First-principles data

formula & space group & functional & remark & result \\
\hline
CaMgFe4 & F-43m & r²SCAN & - & unit-cell volume 382.8 Å³; number of formula units Z 4; volume per atom 15.95 Å³ \\
tetragonal BaSrLa$_2$Ti$_4$O$_{12}$ & I4/mmm, tetragonal & r²SCAN & - & conventional cell volume (40 atoms) 492.5 Å³ \\
orthorhombic Sn$_3$As & Pmm2, orthorhombic & r²SCAN+rVV10 & - & cell volume V (Z = 1) 105.7 Å³; volume per atom 26.43 Å³ \\
monoclinic Lu$_2$Ga$_2$SiGe$_3$O$_{14}$ & C2/m, monoclinic & r²SCAN & - & cell volume V 436.0 Å³; number of formula units Z 2 \\
Al2Ga2N2PAs & Pm & r²SCAN & - & unit cell volume 124.7 Å³; number of formula units Z 1; volume per atom 15.58 Å³ \\
CdTe5 & Pmna & PBE+D4 & - & unit-cell volume (Z = 2) 380.3 Å³ \\
monoclinic La$_6$Sb$_2$Se$_3$S & C2/m, monoclinic & r²SCAN+rVV10 & - & volume of the conventional unit cell 716.6 Å³; number of atoms in the cell 24 \\
tetragonal LiMg$_6$MnO$_8$ & P4/mmm, tetragonal & MACE-MPA-0 (machine-learned potential) & - & unit-cell volume 155.1 Å³; number of atoms in the cell 16 \\
orthorhombic Mg$_7$Pt$_{23}$Au$_4$ & Cmmm, orthorhombic & r²SCAN & - & unit-cell volume 1050 Å³; number of formula units Z 2 \\
GaAl3As2PSb & Cm & GFN1-xTB (tight binding) & - & unit cell volume 366.7 Å³; number of formula units Z 2 \\
L12-ordered CoNi$_3$ & - & r²SCAN & - & cell volume V 42.60 Å³; number of atoms in the cell 4 \\
orthorhombic Co$_2$Ir$_6$Ni & Fmmm, orthorhombic & GGA-PBEsol & - & unit cell volume (36 atoms) 464.6 Å³ \\
L12 Pt$_3$Fe & Pm$\bar{3}$m, cubic & r²SCAN & not the ground state & unit cell volume 58.89 Å³; number of formula units Z 1 \\
Li3ScTiV3Co5Ge5 & P1 & r²SCAN+rVV10 & - & volume of the conventional unit cell (Z = 1) 227.3 Å³; volume per atom 12.63 Å³ \\
tetragonal LaAlSi & I4$_1$md, tetragonal & r²SCAN & - & unit cell volume 275.4 Å³; number of atoms in the cell 12 \\
AgBiO3 & R-3 & r²SCAN+rVV10 & - & cell volume V (hexagonal axes, Z = 6) 432.3 Å³ \\
trigonal lithium niobate & - & r²SCAN & - & unit cell volume (hexagonal axes, Z = 6) 317.4 Å³ \\
monoclinic LaBr$_2$Cl & Pm, monoclinic & r²SCAN+D3(BJ) & - & volume of the conventional unit cell (Z = 2) 235.2 Å³ \\
Sn2ZrPbO6 & P4/mmm & GGA-PBE & - & unit cell volume 148.9 Å³; number of atoms in the cell 10 \\
antifluorite lithium sulfide & Fm$\bar{3}$m, cubic & PET-OMat-S+D3(BJ) (machine-learned potential) & - & unit cell volume 171.9 Å³; number of atoms in the cell 12 \\
trigonal Co$_2$PtTe$_6$ & P$\bar{3}$1m, trigonal & r²SCAN+rVV10 & - & unit cell volume 210.0 Å³; number of atoms in the cell 9 \\
monoclinic As (arsenic) & C2/m, monoclinic & r²SCAN+D3(BJ) & - & cell volume 86.86 Å³; number of atoms in the cell 4; volume per atom 21.72 Å³ \\
hexagonal LiMgPb & P$\bar{6}$2m, hexagonal & r²SCAN & - & unit-cell volume 206.5 Å³; number of formula units Z 3 \\
tetragonal AgPt$_2$S$_3$ & P4$_2$/mmc, tetragonal & r²SCAN & - & cell volume V 239.3 Å³; number of atoms in the cell 12; volume per atom 19.94 Å³ \\
cubic NbC$_7$ & P$\bar{4}$3m, cubic & r²SCAN & - & unit cell volume (Z = 1) 63.12 Å³ \\
tetragonal Mo$_2$NbSi$_2$ & P4/mbm, tetragonal & SevenNet-l3i5 (machine-learned potential) & - & volume of the unit cell 151.7 Å³; number of atoms in the cell 10 \\
tetragonal HgWO$_4$ (mercury tungstate) & I4$_1$/a, tetragonal & HSE & - & conventional cell volume 317.8 Å³; number of formula units Z 4 \\
triclinic ZnScTlSSe$_3$ & P1, triclinic & SevenNet-l3i5 (machine-learned potential) & - & unit cell volume (Z = 1) 199.4 Å³ \\
tetragonal Nb$_2$Rh$_2$BiSb & P$\bar{4}$m2, tetragonal & r²SCAN & - & unit cell volume 122.4 Å³; number of formula units Z 1 \\
tetragonal Ti$_3$ZnAl$_2$ & P4/mmm, tetragonal & r²SCAN & - & unit-cell volume (Z = 1) 94.45 Å³ \\
tetragonal CaMgNi$_4$O$_8$ & I$\bar{4}$, tetragonal & GGA-PBE & - & unit-cell volume 306.6 Å³; number of formula units Z 2 \\
WZnGa2 & I-4m2 & BEEF-vdW & - & unit-cell volume (8 atoms) 121.4 Å³ \\